Computed values

Sr2Fe2F10·H2O [Cmce]; harmonic phonons (r2SCAN+U, with PBEsol+U's Born charges); vibrational entropy at 298 K by r2SCAN+U: 384 J/(mol K); lowest phonon among the waves that double the cell (negative if imaginary) by r2SCAN+U: 39 cm⁻¹; ratio of the lowest phonon gap's upper edge to its lower (1 if there is no gap) by r2SCAN+U: 1.12; highest phonon at Γ without the LO shift by r2SCAN+U: 3360 cm⁻¹; most imaginary phonon (negative, or 0 if there is none) by r2SCAN+U: 0 cm⁻¹; lowest optical phonon at Γ (negative if imaginary) by r2SCAN+U: 60 cm⁻¹